Calculated properties

Calculations on cubic iron disulfide (FeS₂) [Pa3̄] (same cell size and shape as RuS₂) with GGA-PBEsol (remark: doubtful) yield a mean nearest-neighbor separation of 2.279 Å and a mean Fe-site bond distance (CN = 6) of 2.329 Å.
With GGA-PBEsol, we obtain for rock-salt YS [Fm-3m] (+1.6% biaxial strain in the (001) plane, other dimensions held) a calculated VBM–CBM gap of 0.0 eV. In the lab, unstrained YS (Fm-3m) shows a band gap of 0 eV (a metal, no gap).